{"formula": "Na2AlBC2", "sg": "P-6m2, hexagonal", "xc": "PBEsol", "unit-cell volume (6 atoms) [Å³]": 74.81, "volume per atom [Å³]": 12.47}
{"formula": "zinc-blende cadmium sulfide", "sg": "F-43m, cubic", "xc": "PBE", "unit-cell volume (Z = 4) [Å³]": 207.0, "volume per atom [Å³]": 25.88}
{"formula": "alpha-ThSi2-type strontium disilicide", "xc": "PBE", "unit-cell volume [Å³]": 275.9, "number of atoms in the cell": 12, "volume per atom [Å³]": 22.99}
{"formula": "K3NaBi2", "sg": "P-3m1, trigonal", "xc": "optB86b-vdW", "unit-cell volume [Å³]": 515.8, "number of atoms in the cell": 12}